* YRhP [#109]: r²SCAN unit cell volume (12 atoms) 221.7 Å³
* PtPdSi2 [#31]: PET-MAD-S 1.6 (machine-learned potential) volume of the unit cell 119.3 Å³, number of atoms in the cell 8
* ordered KCl0.5Br0.5 [#12]: PET-OMAD-S (machine-learned potential) cell volume 523.4 Å³, number of atoms in the cell 16, volume per atom 32.72 Å³
* InGaSbAs [P3m1]: GGA-PBEsol unit cell volume (4 atoms) 113.9 Å³
* cubic SrVO3 [#221]: GGA-PBEsol (remark: doubtful) unit cell volume 55.32 Å³, number of atoms in the cell 5
* ScInGeS [#156]: vdW-DF-cx unit cell volume (4 atoms) 99.28 Å³, volume per atom 24.82 Å³
* TaMo6 [#166]: GAM cell volume (hexagonal axes) 336.9 Å³, number of atoms in the cell 21
* SnGeSi [#164]: GGA-PBEsol conventional cell volume 152.7 Å³, number of atoms in the cell 6, volume per atom 25.44 Å³
* Zn5MnO5(OH)6F [P3m1]: r²SCAN cell volume (Z = 1) 247.4 Å³, volume per atom 10.31 Å³
* Si2CGe [#42]: r²SCAN volume of the conventional unit cell 261.7 Å³, number of formula units Z 4
* MgCaZn3Te5 [#44]: SevenNet-l3i5 (machine-learned potential) unit cell volume (Z = 2) 664.3 Å³
* Co3Pt5 [#65]: r²SCAN volume of the conventional unit cell (16 atoms) 224.2 Å³, volume per atom 14.01 Å³
* CuAgCdSiSe2Te2 [Ama2]: GGA-PBEsol unit cell volume (32 atoms) 833.1 Å³
* double perovskite Ca2GdTaO6: r²SCAN unit-cell volume 265.8 Å³, number of formula units Z 2
* Ti2CdC [P63/mmc]: r²SCAN volume of the unit cell 119.4 Å³, number of atoms in the cell 8
* SrAg2Se2 [#164]: r2SCAN+rVV10 conventional cell volume 121.8 Å³, number of formula units Z 1, volume per atom 24.36 Å³
* KHSe [#9]: GGA-PBEsol unit cell volume (12 atoms) 409.0 Å³, volume per atom 34.08 Å³
* ZnInGa [#2]: HSE unit cell volume (Z = 2) 122.0 Å³
* Li2MgBr4 [#65]: PET-OMat-S (machine-learned potential) unit cell volume (14 atoms) 340.2 Å³
* In3Ga2P2As3 [#160]: PET-OMat-S (machine-learned potential) unit cell volume (hexagonal axes, 30 atoms) 782.2 Å³
* Sc2YAl2N5 [#160]: DFT-LDA unit cell volume (hexagonal axes, 30 atoms) 312.4 Å³, volume per atom 10.41 Å³
* TiSiN2O [P21]: r2SCAN+D3(BJ)-ATM unit-cell volume (Z = 2) 139.0 Å³
* In2AlGaP2Sb2 [#6]: PET-OMat-S (machine-learned potential) unit-cell volume 224.1 Å³, number of formula units Z 1, volume per atom 28.01 Å³
* TiPtSi4 [#166]: GGA-PBEsol conventional cell volume (hexagonal axes) 283.3 Å³, number of atoms in the cell 18
* AuGeAs [P3m1]: r²SCAN conventional cell volume 57.47 Å³, number of formula units Z 1, volume per atom 19.16 Å³
* In2CF2 [#166]: rev-vdW-DF2 unit cell volume (hexagonal axes, 15 atoms) 218.3 Å³, volume per atom 14.55 Å³
* SrAl2O(BO3)2 [R32]: r²SCAN conventional cell volume (hexagonal axes) 501.8 Å³, number of atoms in the cell 36
* hcp scandium: GGA-PBEsol volume of the conventional unit cell (2 atoms) 47.29 Å³, volume per atom 23.65 Å³
* RuIr [#187]: GGA-PBEsol unit cell volume (Z = 1) 27.41 Å³
* ScAuSe2 [#166]: SCAN cell volume V (hexagonal axes, 12 atoms) 311.8 Å³
* ordered W0.5Mo0.5O3 [#99]: r²SCAN conventional cell volume 112.3 Å³, number of atoms in the cell 8, volume per atom 14.04 Å³
* ZnPo [F-43m]: r2SCAN+SOC volume of the conventional unit cell 256.7 Å³, number of atoms in the cell 8, volume per atom 32.08 Å³